First-principles data

Calculations on CsBH2F2 [#115] (ordering with Pmm2 symmetry, 0% of pairs unlike) with r2SCAN yield a ΔE relative to the Imm2 configuration of -74.58 meV/atom.